compound, space group, method, result
RbK(IO3)2, P2_1/c, r²SCAN, cell volume 395.4 Å³; number of atoms in the cell 20
Ba2Sr3Ca4, C2/m, r²SCAN, unit cell volume (18 atoms) 940.7 Å³
InPbSb, P3m1, r2SCAN-L, unit cell volume (3 atoms) 95.07 Å³
DyMo2SbO9, C2/c, r²SCAN, volume of the conventional unit cell (Z = 8) 1616 Å³